{"formula": "Ca₂ZnIn", "sg": "P4/mmm, no. 123", "xc": "r2SCAN meta-GGA", "Zn 3d orbital occupancy per atom": 10, "occupied Zn 3d band centre relative to E_F [eV]": -7.17, "In 5s orbital occupancy per atom": 1.6, "occupied In 5s band centre relative to E_F [eV]": -5.11, "In 5p orbital occupancy per atom": 2.9, "occupied In 5p band centre relative to E_F [eV]": -1.40}
{"formula": "LiSc3Br8", "sg": "R-3m", "xc": "r2SCAN+rVV10", "exfoliation energy per unit area [meV/Å^2]": 12.7, "energy of exfoliation [meV per atom]": 53, "interlayer binding energy for an energetically more favourable stacking [meV/Å^2]": 13.0, "N(E_F) of the monolayer [per eV per atom]": 0.24}
{"formula": "Pb₄MgSe₅", "sg": "C2/m, no. 12", "xc": "r2SCAN+rVV10", "formation energy from the elements [eV/atom]": -0.8}
{"formula": "YPd3S4", "sg": "Pm-3n", "xc": "r2SCAN meta-GGA", "remark": "without LO-TO splitting", "highest-frequency Γ mode without LO–TO splitting [1/cm]": 371}
{"formula": "delta-AuSn", "sg": "P63/mmc", "case": "(21-30) surface", "xc": "r2SCAN meta-GGA", "work function Φ [eV]": 4.4}
{"formula": "Sr₂Fe₃Sb(PO₄)₆", "sg": "R3, no. 146", "xc": "r2SCAN+U", "m_h* (ab plane) [m_0]": 8.9, "m*_h,∥c [m_0]": 6.7}
{"formula": "C₁₃H₈BBr₉N₆Pd", "sg": "P-1, no. 2", "xc": "r2SCAN+rVV10", "V_zz(B) [×10²¹ V/m²]": -1.75, "η of the EFG at B": 0.16, "magnitude of e²qQ/h at the B site [MHz]": 1.72, "highest B NQR frequency [MHz]": 0.863}
{"formula": "ordered Sr₀.₂₅Ca₀.₇₅O", "sg": "Pm-3m, no. 221", "case": "Sr-on-Ca antisite (SrCa), optimal growth conditions for forming the defect", "xc": "r2SCAN with HSE06 band edges", "formation energy at the VBM for charge state 0 [eV]": 0.03}
{"formula": "LaAlTe₃", "sg": "C2/m, no. 12", "xc": "r2SCAN+rVV10", "second-order elastic constant C44 [GPa]": 26.5, "second-order elastic constant C55 [GPa]": 32.3, "second-order elastic constant C66 [GPa]": 16.0, "second-order elastic constant C15 [GPa]": 12.6, "second-order elastic constant C25 [GPa]": 2.6, "second-order elastic constant C35 [GPa]": 10.9}
{"formula": "LaYNiPt", "sg": "Amm2, no. 38", "xc": "r2SCAN meta-GGA", "V_zz(Ni) [×10²¹ V/m²]": 3.77, "η of the EFG at Ni": 0.66, "magnitude of e²qQ/h at the Ni site [MHz]": 14.8, "highest Ni NQR frequency [MHz]": 7.91}
{"formula": "ordered Hg₀.₅Zn₀.₅S", "sg": "I-42d, no. 122", "xc": "r2SCAN + spin-orbit coupling", "remark": "The undoped crystal's own electrons and holes change the coefficient by 10 μV/K or more up to 10¹⁸ per cm³ at 900 K, and the second set's often at heavier doping and lower temperature too. Those values hang on the gap, and on giving electrons and holes the same relaxation time. r2SCAN usually makes a gap too narrow. HSE06 gives these bands a gap of 1.62 eV", "intrinsic Seebeck coefficient at 600 K with DOS scattering [μV/K]": -799, "intrinsic Seebeck coefficient at 900 K with DOS scattering [μV/K]": -521}
{"formula": "Ba₂PdAl₄Si₃", "sg": "P-4m2, no. 115", "xc": "r2SCAN meta-GGA", "Fermi-level density of states [per eV per atom]": 0.27}
{"formula": "PrGeSi", "sg": "Imma, no. 74", "xc": "r2SCAN meta-GGA", "ρλ figure of merit along the worst transport axis [×10⁻¹⁶ Ω m²]": 19.4}
{"formula": "Sn2Ta2O7", "sg": "Fd-3m", "xc": "r2SCAN meta-GGA", "second-order elastic constant C11 [GPa]": 268, "second-order elastic constant C12 [GPa]": 115, "second-order elastic constant C44 [GPa]": 105}
{"formula": "NiCuAl2", "sg": "P-6m2", "xc": "r2SCAN meta-GGA", "lowest zone-center optical phonon frequency (negative if imaginary) [1/cm]": 117.2, "phonon-limited basal-plane resistivity at room temperature [μΩ cm]": 11.43, "300 K lattice-scattering resistivity along c [μΩ cm]": 5.158, "total EPC strength λ": 0.268, "electron mean free path (EMFP) at room temperature [nm]": 15.14}
{"formula": "C15 CaPt₂", "sg": "Fd-3m, no. 227", "xc": "r2SCAN meta-GGA", "Fermi-level density of states [per eV per atom]": 0.68}
{"formula": "R-3m Ba3As2O8(0001) on Pm-3m SrZrO3(100)", "xc": "r2SCAN+rVV10 with HSE06 band edges", "valence band offset of Ba₃As₂O₈ with respect to SrZrO₃ [eV]": -1.51, "conduction band offset of Ba₃As₂O₈ with respect to SrZrO₃ [eV]": -0.09}
{"formula": "Y₄AuSe₂S", "sg": "P2/m, no. 10", "xc": "r2SCAN meta-GGA", "second-order elastic constant C44 [GPa]": 54.6, "second-order elastic constant C55 [GPa]": 53.2, "second-order elastic constant C66 [GPa]": 38.0, "second-order elastic constant C15 [GPa]": -15.7, "second-order elastic constant C25 [GPa]": 23.9, "second-order elastic constant C35 [GPa]": -2.5}
{"formula": "double perovskite Bi₂FeCrO₆", "xc": "r2SCAN+U", "first-order pressure coefficient of the electronic gap [meV/GPa]": -13.3, "calculated volumetric deformation potential of the energy gap [eV]": 1.60, "calculated logarithmic volume derivative of the minimum direct bandgap [eV]": 2.48, "d(log moment)/d(log volume)": 0.16, "bulk modulus −V(∂P/∂V) [GPa]": 120}
{"formula": "Se-Ge-Si glass (21 at.% Ge and 6 at.% Si, balance Se)", "xc": "r2SCAN meta-GGA", "remark": "a learned potential made the glass", "static dielectric constant": 7.74}
{"formula": "SiS2-type BeBr₂", "case": "holes", "xc": "r2SCAN + spin-orbit coupling", "thermoelectric power at 600 K and a carrier density of 1e+18 cm⁻³ [μV/K]": 791, "thermoelectric power at 600 K and a carrier density of 1e+19 cm⁻³ [μV/K]": 592, "thermoelectric power at 600 K and a carrier density of 1e+20 cm⁻³ [μV/K]": 394, "thermoelectric power at 600 K and a carrier density of 1e+21 cm⁻³ [μV/K]": 198}
{"formula": "ordered LiBr₀.₂Cl₀.₈", "sg": "C2/m, no. 12", "xc": "r2SCAN meta-GGA", "energy above the convex hull [meV per atom]": 8, "E_coh per atom [eV/atom]": 3.44, "D_calc [g/cm^3]": 2.43}
{"formula": "RbScO2", "sg": "I-42d", "case": "at 3 GPa", "xc": "DFT (PBEsol)", "remark": "without LO-TO splitting", "highest-frequency Γ mode without LO–TO splitting [1/cm]": 740}
{"formula": "Li₂CuO₂", "sg": "Immm, no. 71", "case": "(011) face, Li termination above O", "xc": "r2SCAN meta-GGA", "local magnetic moment of the topmost Cu atoms [Bohr magnetons]": 0.64}
{"formula": "Rb₂NpI₅Cl", "sg": "I4mm, no. 107", "xc": "HSE06 hybrid DFT", "calculated E_g^dir [eV]": 2.22}
{"formula": "Al₃O₃N", "sg": "Pnma, no. 62", "xc": "r2SCAN meta-GGA", "second-order elastic constant C11 [GPa]": 487, "second-order elastic constant C12 [GPa]": 63.6, "second-order elastic constant C13 [GPa]": 167, "second-order elastic constant C22 [GPa]": 463, "second-order elastic constant C23 [GPa]": 174, "second-order elastic constant C33 [GPa]": 354}
{"formula": "CaₓSr₁₋ₓMoO₄ (x = 0.5)", "sg": "I4₁/a, no. 88", "case": "random mixed crystal", "xc": "HSE06 hybrid DFT", "calculated fundamental gap including spin–orbit effects [eV]": 5.06, "calculated bandgap bowing coefficient b [eV]": 0.02}
{"formula": "NaBa₄Pu₃O₁₂", "sg": "C2/m, no. 12", "xc": "r2SCAN meta-GGA", "energy separation to the next valence band of the same spin [eV]": 0.13}
{"formula": "La₃Cu₃Al", "sg": "Cmcm, no. 63", "xc": "r2SCAN meta-GGA", "ħω_p [eV]": 2.49, "√⟨v_F²⟩ [×10⁵ m/s]": 2.49, "product of resistivity and mean free path [×10⁻¹⁶ Ω m²]": 22.0, "ħω_p,min [eV]": 2.22, "largest principal plasma frequency [eV]": 2.77, "ρλ product along the best axis [×10⁻¹⁶ Ω m²]": 18.7}
{"formula": "ordered Mg₀.₅Cd₀.₅Te", "sg": "I-42d, no. 122", "case": "conduction electrons", "xc": "HSE06 + spin-orbit coupling", "(S²σ/τ)_max at room temperature [×10¹⁰ W/(m K² s)]": 1.6, "(S²σ/τ)_max at T = 600 K [×10¹⁰ W/(m K² s)]": 4.3, "(S²σ/τ)_max at T = 900 K [×10¹⁰ W/(m K² s)]": 7.6}
{"formula": "SrNb₈O₁₄", "sg": "Pbam, no. 55", "xc": "r2SCAN meta-GGA", "r2SCAN phonon thermal conductivity in the a direction at room temperature from Boltzmann transport theory [W/m-K]": 2.90, "phonon thermal conductivity along b at room temperature from r²SCAN Boltzmann transport calculations [W/m-K]": 2.87, "c-axis phonon thermal conductivity κ_ph at room temperature (Boltzmann transport equation, r²SCAN meta-GGA) [W/m-K]": 5.05, "phonon mean-free-path at a normalised accumulated thermal conductivity of 0.5 at room temperature (Peierls–Boltzmann equation, r²SCAN) [nm]": 19.0, "Tr(κ_L)/3 of the isotopically pure material at room temperature (BTE, r2SCAN functional) [W/m-K]": 3.65, "four-phonon scattering rate of heat-carrying phonons normalized to their total rate at room temperature (Boltzmann equation, r2SCAN functional) [%]": 11.1}
{"formula": "Hf2ON2", "sg": "P1", "xc": "r2SCAN meta-GGA", "density of states effective mass for electrons [m_0]": 0.67, "effective DOS N_c (T = 300 K) [per cm³]": 1.4e+19, "energy difference between the first and second conduction bands [eV]": 0.68, "effective mass of holes [m_0]": 2.3, "density of states effective mass of holes [m_0]": 3.5, "valence-band effective DOS at room temperature [per cm³]": 1.7e+20}